DFT results

| formula | symmetry | system | functional | Seebeck coefficient at 300 K and a carrier concentration of 1e+18 cm⁻³ [μV/K] | Seebeck coefficient at 300 K and a carrier concentration of 1e+19 cm⁻³ [μV/K] | Seebeck coefficient at 300 K and a carrier concentration of 1e+20 cm⁻³ [μV/K] | Seebeck coefficient at 300 K and a carrier concentration of 1e+21 cm⁻³ [μV/K] |
|---|---|---|---|---|---|---|---|
| Cu2 In2 S5 Zn1 | #8 | hole carriers | HSE06 + SOC | 521 | 322 | 129 | 34 |